Calculated properties

## monoclinic Th$_2$NiSi$_2$ (C2/m)
r2SCAN results
unit cell volume: 430.0 Å³
number of atoms in the cell: 20
volume per atom: 21.50 Å³

## tetragonal Rb$_2$TeO$_4$ (rubidium tellurate) (I4/mmm)
PBEsol results
unit cell volume (Z = 2): 227.4 Å³